Mg₃Al₁₄O₂₄ (space group Cm, #8), F incorporated on the O sublattice (F_O), 2a site at x = 0.27, y = 0, z = 0.63, growth conditions giving the lowest defect formation energy; r2SCAN with HSE06 band edges (remark: further charges may be stable); defect formation energy at the valence band maximum (q = +1) -4.03 eV; defect formation energy at the valence band maximum (q = -1) 8.84 eV
3R-MoSe₂, Mo interstitial (Moᵢ), under the most favorable growth conditions for the defect; r2SCAN+rVV10 with HSE06 band edges; defect formation energy at the valence band maximum (q = -2) 6.93 eV; defect formation energy at the valence band maximum (q = -3) 8.86 eV